DFT results

We ran PBEsol on Ba3NbO5 in No. 71 and found that its unit cell volume (18 atoms) is 307.7 Å³ and its volume per atom is 17.09 Å³. We ran MACE-MPA-0 (machine-learned potential) on As2B4NP in No. 160 and found that its unit cell volume (hexagonal axes) is 276.4 Å³, its number of atoms in the cell is 24 and its volume per atom is 11.52 Å³. When PdS5Ta2 in No. 12 is calculated with r2SCAN, the unit cell volume (32 atoms) is 616.0 Å³. We ran r2SCAN on CaHgSn in No. 186 and found that its unit cell volume (Z = 2) is 158.0 Å³. We ran r2SCAN+SOC on SeZr in No. 109 and found that its unit cell volume (8 atoms) is 161.2 Å³. We ran r2SCAN+rVV10 on TiMnRuGa in F-43m and found that its unit cell volume (16 atoms) is 221.4 Å³. When HfMnCoGe in F-43m is calculated with r2SCAN+rVV10, the unit cell volume (Z = 4) is 210.1 Å³ and the volume per atom is 13.13 Å³. We ran PBEsol on CFeMgNi2 in No. 123 and found that its unit cell volume (5 atoms) is 52.99 Å³. We ran PBE on CrMo in No. 221 and found that its unit cell volume (Z = 1) is 27.43 Å³. We ran PW91 on PdAl2 in Fm-3m and found that its unit cell volume is 210.2 Å³ and its number of formula units Z is 4. We ran r2SCAN on FeKO8Pt3 in No. 8 and found that its unit cell volume is 314.1 Å³ and its number of atoms in the cell is 26. When BiHg2K12Te5 in No. 160 is calculated with r2SCAN+rVV10, the unit cell volume (hexagonal axes) is 4987 Å³, the number of atoms in the cell is 120 and the volume per atom is 41.56 Å³. When Ca6O17P4Ra in No. 166 is calculated with r2SCAN, the unit cell volume (hexagonal axes) is 1103 Å³ and the number of formula units Z is 3. When NaLaZr2O6 in Fm-3m is calculated with SevenNet-0 (machine-learned potential), the unit cell volume is 578.2 Å³ and the number of formula units Z is 4. When LuNiSi3 in No. 65 is calculated with r2SCAN, the unit cell volume is 312.4 Å³, the number of atoms in the cell is 20 and the volume per atom is 15.62 Å³. When CdSe2Sn in No. 62 is calculated with PBEsol, the unit cell volume (Z = 4) is 433.4 Å³. When CsKS in No. 216 is calculated with r2SCAN+rVV10, the unit cell volume (12 atoms) is 419.5 Å³ and the volume per atom is 34.96 Å³. When B2 AuMg in No. 221 is calculated with EAM (force field), the unit cell volume is 38.17 Å³ and the number of atoms in the cell is 2. When Sb2AsNF in C2/m is calculated with revPBE+D3(BJ), the unit cell volume (20 atoms) is 378.7 Å³. We ran r2SCAN+rVV10 on AgHO6P2 in No. 15 and found that its unit cell volume (40 atoms) is 465.6 Å³. When Nb2Se3 in No. 11 is calculated with LDA, the unit cell volume (Z = 2) is 190.3 Å³. We ran r2SCAN+rVV10 on Al2As4CdSn in No. 121 and found that its unit cell volume is 401.9 Å³, its number of formula units Z is 2 and its volume per atom is 25.12 Å³. When ordered HgS0.75Te0.25 in No. 31 is calculated with PBEsol, the unit cell volume (16 atoms) is 438.7 Å³. We ran rVV10 on WV3S8 in P-6m2 and found that its unit cell volume is 217.4 Å³ and its number of formula units Z is 1.